Calculated properties

Calculations on SrThBr6 (R-3) (on the lattice of SrThCl6) with HSE06 hybrid DFT (remark: without LO-TO splitting) yield a top zone-centre optical mode of 195 cm-1.
With r²SCAN with spin–orbit coupling, we obtain for hole carriers in Mg2Nb2O7 (#2) a maximum power factor divided by relaxation time at 300 K of 8.9 ×10¹⁰ W/(m K² s), a maximum power factor divided by relaxation time at 600 K of 15 ×10¹⁰ W/(m K² s) and a maximum power factor divided by relaxation time at 900 K of 15 ×10¹⁰ W/(m K² s).